Simulation summary

| Compound | Space group | Theory | Remark | Result |
|---|---|---|---|---|
| Zr2Si2AsTe | P4mm, tetragonal | r²SCAN | - | total spin moment 0.00 μB per formula unit |
| TiCo3Al2 | Cmmm, orthorhombic | BEEF-vdW | other calculations of this phase find no net moment | magnetic moment per formula unit 1.11 μB |
| Ti3CrC4 | Pm-3m, cubic | r²SCAN | - | net moment per formula unit 0.00 μB |
| TaWSe4 | P-6m2 | rev-vdW-DF2 | - | magnetic moment 0.00 μB/formula unit |
| Cs4ZnP2 | R-3m | HSE06 | - | magnetic moment per formula unit 0.00 μB |
| MnB2 | P6/mmm | vdW-DF-cx | not the ground state | net magnetic moment 1.74 μB/formula unit |
| CsPuF5 | C2/c, monoclinic | r²SCAN | - | total magnetic moment per formula unit 4.00 μB |
| CsCl-type PdMn | - | r²SCAN | not the ground state | magnetic moment 4.5 μB/formula unit |
| AgCuVO4 | Pnma | r²SCAN | - | total magnetic moment 0.00 μB per formula unit |
| Cs3AcI6 | R-3, rhombohedral | GGA-PBE | - | net moment 0.00 μB per formula unit |
| B2 CoFe | - | WC | - | magnetic moment per formula unit 4.46 μB |
| Sr3AgAu2Sb3 | P63/mmc, hexagonal | r²SCAN | - | net magnetic moment 0.00 μB/formula unit |
| Ti3O3N2 | Immm, orthorhombic | HSE06 | - | total magnetic moment per formula unit 0.00 μB |
| AmBr3 | P63/m | PBEsol+SOC | another spin order may be lower | total spin moment per formula unit 5.65 μB |
| Ge3SiTe6 | R-3, rhombohedral | r²SCAN+rVV10 | - | magnetic moment 0.00 μB/formula unit |
| BeZn15 | P-6m2, hexagonal | r²SCAN+rVV10 | - | magnetic moment per formula unit 0.00 μB |
| RbFeMo2O8 (rubidium iron molybdate) | P-3m1, trigonal | r²SCAN+U | in its own antiferromagnetic order | magnetic moment 0.00 μB/formula unit |
| Sr3V2TlO8 | Aem2, orthorhombic | PBE+U | - | magnetic moment 0.34 μB per formula unit |
| CdCl2-type cobalt chloride | - | r²SCAN+D3 | D3 may have made this false; in its own antiferromagnetic order | magnetic moment 0.00 μB/formula unit |
| NaGaSnS4 | I-4, tetragonal | r²SCAN | - | magnetic moment 0.00 μB per formula unit |
| LuCuS2 | P21/c, monoclinic | r²SCAN+rVV10 | - | total spin moment 0.00 μB/formula unit |
| Cd2NiC10N4O8H14Cl4 | P-1, triclinic | LDA | another spin order may be lower | total spin moment 2.00 μB per formula unit |
| Bi3InSe6 | R3m, rhombohedral | r²SCAN+rVV10 | - | magnetic moment 0.00 μB per formula unit |
| MnNiSn | Cmcm, orthorhombic | BEEF-vdW | other calculations of this phase find no net moment | magnetic moment per formula unit 3.56 μB |
| Th2Co17 | R-3m, rhombohedral | r²SCAN | - | net moment per formula unit 26.54 μB |
| Ta2Ga3Al3 | P-4m2, tetragonal | r²SCAN | - | magnetic moment 0.00 μB/formula unit |
| Tl2Cu3Br8 | C2/m, monoclinic | r²SCAN+rVV10 | - | net magnetic moment 0.00 μB/formula unit |
| KNbWO6 | Ima2, orthorhombic | r²SCAN+rVV10 | - | net magnetic moment 0.00 μB/formula unit |
| Gd2Si2O7 (gadolinium pyrosilicate) | P21/c, monoclinic | r²SCAN | the magnetic order is undecided | net moment 0.00 μB/formula unit |
| BaAg2SiTe4 | I-42m, tetragonal | HSEsol | - | total spin moment per formula unit 0.00 μB |
| Ti2MoPdCd | I4mm, tetragonal | r²SCAN | - | magnetic moment per formula unit 0.00 μB |
| MgPdSn | Pnma, orthorhombic | r²SCAN | - | magnetic moment per formula unit 0.00 μB |